## Cd3ZnSe3Te (space group Cm)
PET-OMAD-S (machine-learned potential) results
unit cell volume: 449.0 Å³
number of formula units Z: 2

## α-RhBi2
PBE results
unit cell volume: 304.6 Å³
number of atoms in the cell: 12